Computed values

[r2SCAN with HSE06 band edges] kyanite-type Al2GeO5, Al interstitial (Al_{i}) (remark: further charges may be stable): N_unpaired (q = +3) = 0.00, N_unpaired (q = +2) = 1, N_unpaired (q = +1) = 0.00